DFT results

triclinic C34H42N6NiS4 (space group P-1); BEEF-vdW (remark: doubtful: the cell isn't fully relaxed); calculated band-gap energy 0.32 eV
trigonal TlNiPuF6 (space group P-31c); HSE06; calculated band-gap energy 3.86 eV